First-principles data

According to PBE, AlPd2 in Pnma has a cell volume (12 atoms) of 176.6 Å³.
At the r²SCAN+rVV10 level, PdTe4 in P1 shows a cell volume (Z = 12) of 1768 Å³.
At the r²SCAN+U level, MoFe3Ba4O12 in P4/mmm shows a cell volume of 259.2 Å³ and a number of atoms in the cell of 20.
At the HSE06 level, SnZrCa2N4 in P2/m shows a cell volume (Z = 1) of 105.0 Å³.
According to r2SCAN, LaNiPdAl in P63mc has a cell volume (Z = 2) of 157.9 Å³.
According to SCAN, LiCsSe in P4/nmm has a cell volume (6 atoms) of 173.8 Å³.
According to r²SCAN+U, Fe3MnF12 in C2/c has a cell volume (Z = 4) of 803.8 Å³ and a volume per atom of 12.56 Å³.
At the PBE level, L11 NiCu in R-3m shows a cell volume (hexagonal axes, 6 atoms) of 67.96 Å³.
At the PBEsol level, Al2GaBP4 in R3m shows a cell volume (hexagonal axes) of 435.1 Å³ and a number of formula units Z of 3.
At the r2SCAN level, AgSrP in P63/mmc shows a cell volume of 139.9 Å³ and a number of atoms in the cell of 6.
At the r²SCAN+rVV10 level, Cs2BaSnTe4 in I-42m shows a cell volume of 679.8 Å³, a number of atoms in the cell of 16 and a volume per atom of 42.49 Å³.
At the PBEsol level, MgRbSbI6 in P312 shows a cell volume (Z = 1) of 403.9 Å³.
According to r²SCAN+D3(BJ)+SOC, Cd2HgSSe2 in P3m1 has a cell volume of 163.9 Å³ and a number of formula units Z of 1.
According to r2SCAN, YGa3O6 in P21/c has a cell volume (Z = 8) of 847.2 Å³.
According to MACE-MPA-0 (machine-learned potential), cubic AlBiO3 has a cell volume (Z = 1) of 55.16 Å³ and a volume per atom of 11.03 Å³.
At the PBE+D3(BJ) level, ScSbSe2Te in R3m shows a cell volume (hexagonal axes, Z = 3) of 393.3 Å³.